LiH(100)/TiS2(0001) junction by r2SCAN+rVV10 with HSE06 band edges → valence offset (film less substrate) -0.0128 eV, conduction offset (film less substrate) 3.34 eV
AlGaAs2(112) [zincblende (110)]/ZnO(11-20) junction by r2SCAN+rVV10 with HSE06 band edges → valence offset (film less substrate) 1.91 eV, conduction offset (film less substrate) 1.14 eV
KLaO2(10-14)/CdZnTe2(100) [zincblende (110)] junction by r2SCAN+rVV10 with HSE06 band edges → valence offset (film less substrate) -0.95 eV, conduction offset (film less substrate) 2.65 eV
P63mc ZnO(0001)B on P-3m1 HfSe2(0001), fit 2 by r2SCAN+rVV10 with HSE06 band edges → valence offset (film less substrate) -0.172 eV, conduction offset (film less substrate) 1.35 eV
OsAl2(101)/MgAl2C2(0001) junction by r2SCAN+rVV10 with HSE06 band edges → valence offset (film less substrate) 0.61 eV, conduction offset (film less substrate) -0.89 eV
ZrS2(0001)/CaO2(001) junction by r2SCAN+rVV10 with HSE06 band edges → valence offset (film less substrate) -0.406 eV, conduction offset (film less substrate) -3.85 eV
Cc Cu2SiSe3(010) on P-4m2 AlGaAs2(112) [zincblende (110)] by r2SCAN+rVV10 with HSE06 band edges → valence offset (film less substrate) 0.300 eV, conduction offset (film less substrate) -0.0371 eV
Li2O(111)/YOF(0001) junction by r2SCAN+rVV10 with HSE06 band edges → valence offset (film less substrate) 2.41 eV, conduction offset (film less substrate) 2.42 eV
P42/mnm MgTa2O6(100) on P4mm BaTiO3(100) by r2SCAN+rVV10 with HSE06 band edges → valence offset (film less substrate) -0.373 eV, conduction offset (film less substrate) 0.786 eV
F-43m GaSb(110) on C2/m SrBi2O4(100) by r2SCAN+rVV10 with HSE06 band edges → valence offset (film less substrate) 2.88 eV, conduction offset (film less substrate) -0.04 eV
SiGe(110)/CuGaSe2(110) junction by HSE06 (remark: not checked against measurements) → valence offset (film less substrate) 0.74 eV
cubic CdS(110)/Al2Ge2O7(110) junction by r2SCAN+rVV10 with HSE06 band edges → valence offset (film less substrate) 1.70 eV, conduction offset (film less substrate) -1.85 eV